ordered Cd₀.₂₅Hg₀.₇₅S in #8 by PET-OMAD-S (machine-learned potential) => transverse wave speed cT in a polycrystalline solid 1.418 km/s, elastic Debye temperature θD 162.9 K